Computed values

| compound | symmetry | functional | result |
|---|---|---|---|
| Sn$_2$ZrS$_6$ | P$\bar{3}$1m, trigonal | vdW-DF | volume of the unit cell (Z = 1) 230.8 Å³ |
| Cu2SnO5 | C2/c | r²SCAN | volume of the unit cell 330.9 Å³; number of atoms in the cell 32 |
| Ca$_4$As$_2$O | Pnma, orthorhombic | r²SCAN+rVV10 | volume of the unit cell (Z = 4) 778.4 Å³ |
| Al$_3$Ga$_3$AsP$_5$ | Cm, monoclinic | GFN1-xTB (tight binding) | unit cell volume 527.8 Å³; number of atoms in the cell 24 |
| NaSn6Ge24MoTe32 | Cm | r²SCAN+rVV10 | cell volume 3622 Å³; number of formula units Z 2; volume per atom 28.30 Å³ |
| Co$_2$Na$_3$O$_5$ | P$\bar{1}$, triclinic | r²SCAN+U | cell volume (20 atoms) 196.8 Å³ |
| YbAs | Fm-3m | revPBE+D3 | unit cell volume 183.7 Å³; number of formula units Z 4; volume per atom 22.96 Å³ |
| Ta3Pt | Pm-3n | GGA-PBEsol | cell volume 135.4 Å³; number of formula units Z 2; volume per atom 16.93 Å³ |